First-principles data

compound & space group & case & theory & remark & result \\
\hline
monoclinic CsLa(NH2)4 & No. 9 & - & r2SCAN meta-GGA & - & ΔH_f -0.6 eV per atom \\
B-type yttria & - & S atom occupying an O lattice site (SO), crystallographic site 2a located at 0, 0, 0 & r²SCAN with HSE06 band edges & further charges may be stable & spectral width of the emission at T = 300 K (e⁻ capture, initial q = +1) 0.46 eV \\
cubic LiCo5S8 & No. 216 & calculated at 600 K & r2SCAN meta-GGA & - & median mean free path (MFP) of heat-conducting phonons 72 nm; median group velocity of heat-carrying phonons 3.1 km/s; median phonon lifetime (heat-carrying modes) 16 ps \\
rhombohedral In4AlPSb4 & No. 160 & - & r2SCAN meta-GGA & without LO-TO splitting & highest phonon wavenumber at q = 0 (without LO–TO splitting) 330 cm^-1 \\